First-principles data

## MoCu3Co2 [P-6m2]
GGA-PBEsol results
remark: another spin order may be lower
total spin moment per formula unit: 3.27 μB